First-principles data

Compound & Symmetry & System & Theory & Result \\
\hline
orthorhombic Sc$_{2}$AuZn$_{3}$ & Fmmm & - & r2SCAN meta-GGA & average volume per atom 17.4 Å³/atom \\
rhombohedral GeSb$_{2}$Te$_{4}$ (0001) covered by pyrochlore Bi$_{2}$Ru$_{2}$O$_{7}$ (111) & - & - & r2SCAN+rVV10 & shortest film–substrate distance 2.83 Å \\
hexagonal Mg$_{3}$Rh$_{2}$PtIn$_{3}$ & P$\bar{6}$2m & - & r2SCAN meta-GGA & theoretical E$_{g}$ (with SOC) 0.00 eV \\
monoclinic CaSiP$_{2}$O$_{8}$ & C2/c & [001] axis strained uniaxially by -1.2% & DFT (PBEsol) & average volume per atom 11.0 Å³/atom \\